DFT results

vdW-DF run on TiRhP (titanium rhodium phosphide) (space group #216) finished: unit cell volume = 199.1 Å³, number of formula units Z = 4
HSE06 run on CaIn2Bi intermetallic (space group #123) finished: unit cell volume = 113.3 Å³, number of atoms in the cell = 4
r²SCAN+rVV10 run on MgLaZnIn2 intermetallic (space group #107) finished: unit cell volume = 240.2 Å³, number of formula units Z = 2
LDA run on TiPS3 (space group #12) finished: unit cell volume (Z = 4) = 356.8 Å³
PBEsol run on Lu3GaN (lutetium gallium nitride) (space group #221) finished: unit cell volume (5 atoms) = 93.99 Å³
r²SCAN run on FePd5As (space group P4/mmm) finished: unit cell volume (7 atoms) = 107.2 Å³
r²SCAN+rVV10 run on KAgCl4 (potassium silver chloride) (space group #15) finished: unit cell volume (Z = 4) = 628.8 Å³, volume per atom = 26.20 Å³
PBEsol run on ScGaN2 (scandium gallium nitride) (space group #166) finished: unit cell volume (hexagonal axes) = 123.6 Å³, number of formula units Z = 3